crystal  space group  theory  magnetic moment [μB/atom]
GaIrMnNi  I-4m2, No. 119  r2SCAN  0.00